Calculated properties

| Formula | Symmetry | Method | EC − EF at the n-type dopability limit [eV] |
|---|---|---|---|
| BaF2O5TeW | #14 | r²SCAN with HSE06 band edges | 1.11 |
| HfSe3Tl2 | #11 | r²SCAN+rVV10 with HSE06 band edges | 0.06 |